Compound & Symmetry & Method & ε_1 at 633 nm & ε″(633 nm) \\
\hline
cubic La3CaSe4 & No. 221 & r2SCAN+rVV10 & 0.08 & 2.6 \\